Calculated properties

* In2SbBi (space group P-4m2): DFT (PBE) unit-cell volume (Z = 1) 153.4 Å³
* Ti2Co2Cu (space group P4/mbm, no. 127): SOGGA unit-cell volume (Z = 2) 126.4 Å³
* Mg3ZnS3Te (space group Pm): DFT (PBEsol) unit-cell volume 191.3 Å³, number of formula units Z 1
* Ti3WAl2 (space group P4/mmm, no. 123): DFT (r2SCAN) unit-cell volume 96.63 Å³, number of atoms in the cell 6, volume per atom 16.11 Å³
* zinc-blende aluminum phosphide: GFN1-xTB (tight binding) unit-cell volume (Z = 4) 172.0 Å³, volume per atom 21.49 Å³
* Ta2NbCN2 (space group Ama2, no. 40): hybrid DFT (HSE06) unit-cell volume 276.7 Å³, number of atoms in the cell 24, volume per atom 11.53 Å³
* HfSSe (space group P3m1, no. 156): PBE+D3(BJ) unit-cell volume (Z = 1) 68.59 Å³, volume per atom 22.86 Å³
* Na2LiN3C3O3 (space group Cm, no. 8): DFT (PBE) unit-cell volume 334.2 Å³, number of atoms in the cell 24
* Pd3Si2 (space group P-3m1, no. 164): DFT-LDA unit-cell volume 72.74 Å³, number of formula units Z 1
* rhombohedral germanium selenide: DFT-LDA unit-cell volume (hexagonal axes, Z = 3) 128.0 Å³, volume per atom 21.33 Å³
* Cs5Rb3Eu4Cl16 (space group Pmc2_1, no. 26): r²SCAN+rVV10 unit-cell volume 2066 Å³, number of formula units Z 2
* BePtBr4 (space group C2/c, no. 15): HSE06+D3 unit-cell volume 617.8 Å³, number of atoms in the cell 24, volume per atom 25.74 Å³
* AlRhF6 (space group R-3): DFT (PBEsol) unit-cell volume (hexagonal axes) 269.8 Å³, number of formula units Z 3, volume per atom 11.24 Å³
* Tl4PdP2S8 (space group P-1): r²SCAN+rVV10 unit-cell volume (15 atoms) 370.8 Å³
* PrZnGa3 (space group I4mm): DFT (r2SCAN) unit-cell volume (10 atoms) 194.1 Å³
* NaLiV2S4 (space group P-3m1, no. 164): DFT (PBEsol) unit-cell volume (8 atoms) 119.4 Å³